Calculated properties

Sc2Se3 (scandium(III) selenide) in #70; DD-RSH-CAM with spin-orbit coupling; calculated band-gap energy 1.6 eV; vs measured: band gap = 2.13 eV